formula, space group, functional, result
YSc4Ru5, P4/mmm, r²SCAN, mean Y Bader volume 13.9 Å3; mean Sc Bader volume 10.1 Å3; mean Ru Bader volume 23.0 Å3
InPS, No. 12, rev-vdW-DF2, Debye temperature from elastic constants 197.4 K